Crystal  Symmetry  Theory  Result
MgZrCo₂  Fm-3m  LDA  unit cell volume 218.1 Å³; number of atoms in the cell 16; volume per atom 13.63 Å³
Ag5ZnIn  P4/mmm  r²SCAN  volume of the conventional unit cell 128.9 Å³; number of formula units Z 1; volume per atom 18.42 Å³
MgMn₂As₂  P-4m2  r²SCAN  volume of the conventional unit cell (Z = 1) 108.5 Å³; volume per atom 21.69 Å³
BeS₂  Cccm  GGA-PBEsol  cell volume V (Z = 4) 247.4 Å³
silver lanthanum tungstate (LaAgW₂O₈)  I-4  HSE  conventional cell volume 342.3 Å³; number of formula units Z 2
Al₅N₂As₃  R3m  HSE  cell volume (hexagonal axes, 30 atoms) 520.5 Å³
La₂IrO₆  P2₁/c  GGA-PBEsol  unit cell volume (18 atoms) 256.5 Å³; volume per atom 14.25 Å³
Co₂Ir₆Ni  Fmmm  PET-OMat-S (machine-learned potential)  cell volume (36 atoms) 480.8 Å³